Simulation summary

BaO6Ru2Sr [Amm2, orthorhombic] by PBE → unit-cell volume 259.9 Å³, number of formula units Z 2
Cs4CuAgAs2 [C2/m] by r2SCAN → unit cell volume 577.5 Å³, number of formula units Z 2
Cl4CsNbO [C2, monoclinic] by r²SCAN+rVV10 → unit cell volume 362.5 Å³, number of formula units Z 2
B3V2 [Cmcm, orthorhombic] by PBE → volume of the unit cell (20 atoms) 166.4 Å³
CuPt-ordered In0.5Ga0.5P by PET-OMat-S (machine-learned potential) → unit cell volume (hexagonal axes) 283.8 Å³, number of atoms in the cell 12
Li2O2Zn [I-42d, tetragonal] by r2SCAN → cell volume (20 atoms) 205.2 Å³
α-Zn3P2 [P42/nmc] by revPBE+D3 → cell volume V (Z = 8) 703.6 Å³
nine-layer rhombohedral BaO3Ru by HSEsol → unit cell volume (hexagonal axes) 596.7 Å³, number of atoms in the cell 45, volume per atom 13.26 Å³